First-principles data

| Formula | Space group | Method | Remark | Result |
|---|---|---|---|---|
| LuScSnI2 | P2/m | r²SCAN | - | magnetic moment 0.00 μB per formula unit |
| orthorhombic LaGe (lanthanum monogermanide) | Cmcm | GGA-PBEsol | - | magnetic moment 0.00 μB per formula unit |
| Cu3N | Pm-3m | r²SCAN | - | total magnetic moment 0.00 μB per formula unit |
| tetragonal MnTe (manganese(II) telluride) | P4₂/mnm | rMS-RPBEl | not the ground state | net moment 5.0 μB/formula unit |
| cubic OsBe₂ | Fd3̄m | GGA-PBEsol | - | total magnetic moment 0.00 μB/formula unit |
| Fe7Pb7F34 | C2/m | GGA-PBEsol | not the ground state | magnetic moment per formula unit 34.00 μB |
| orthorhombic Na₃FeAs₂ | Ibam | r2SCANh | - | total magnetic moment 0.00 μB per formula unit |
| trigonal NaLiReI₆ | P312 | HSE | not the ground state | magnetic moment 3.00 μB per formula unit |
| orthorhombic CaNi₂O₃ | Immm | GGA-PBEsol | another spin order may be lower | total magnetic moment 3.63 μB per formula unit |
| monoclinic C₄H₁₂Br₄CuN₂ | C2/c | r2SCAN+SOC | other calculations of this phase find no net moment | magnetic moment 1.00 μB per formula unit |
| trigonal TaReS₂Se₂ | P3m1 | vdW-DF-C09 | - | net magnetic moment per formula unit 0.14 μB |
| Ca2Co3PdGe2P2 | C2 | GGA-PBEsol | another spin order may be lower | total magnetic moment 1.74 μB per formula unit |
| cubic Cr₆FeNi | Pm3̄ | GGA-PBEsol | another spin order may be lower | net moment 2.01 μB per formula unit |
| KFeCoP2 | I-4m2 | r²SCAN | - | total magnetic moment 0.00 μB per formula unit |
| monoclinic Nb₈Mn₁₂Be₃Zn | P2/m | r²SCAN | - | total magnetic moment per formula unit 0.00 μB |
| orthorhombic V₂SiO₅ | Fddd | r2SCAN+U | - | total spin moment 0.00 μB/formula unit |
| Ta2Te | P4/nmm | r2SCAN+rVV10 | - | total spin moment 0.00 μB per formula unit |
| orthorhombic VS (vanadium(II) sulfide) | Pmmn | r²SCAN | - | net magnetic moment per formula unit 0.00 μB |
| tetragonal LaFeAl₂O₆ | P4/mmm | optB88-vdW | another spin order may be lower | net magnetic moment 5.0 μB per formula unit |
| monoclinic Ti₂Nb₃CrN₆ | Cm | GGA-PBEsol | another spin order may be lower | total spin moment 1.86 μB/formula unit |
| rock-salt lanthanum monophosphide | - | r2SCAN+rVV10 | - | magnetic moment per formula unit 0.00 μB |
| AgCa2SbSe4 | Cmmm | r2SCAN+rVV10 | - | net magnetic moment 0.00 μB per formula unit |
| MgGd4Ru | F-43m | PBE+U | - | total spin moment per formula unit 30.14 μB |
| monoclinic Be₃GePN₅ | C2 | r²SCAN | - | net magnetic moment per formula unit 0.00 μB |
| hexagonal Cr₅Si₃B | P6₃/mcm | r²SCAN | - | magnetic moment 5.20 μB per formula unit |
| triclinic FeV(PO₄)₂ | P1 | r2SCAN+U | - | magnetic moment 1.00 μB per formula unit |
| tetragonal MnFeZn₄ | P4/mmm | PBEsol+SOC | - | magnetic moment 5.36 μB/formula unit |
| monoclinic Sr₁₀Pd | C2/m | r²SCAN | - | magnetic moment 0.40 μB per formula unit |
| BaZnTl | P63/mmc | r²SCAN | - | net magnetic moment 0.60 μB/formula unit |
| orthorhombic Na₂MnBr₄ | Cmmm | r2SCAN+U+rVV10 | - | total magnetic moment 0.00 μB/formula unit |
| YCuSe2 | P3m1 | r²SCAN | - | magnetic moment per formula unit 0.00 μB |
| β-C2S | P2₁/c | r²SCAN | - | net magnetic moment per formula unit 0.00 μB |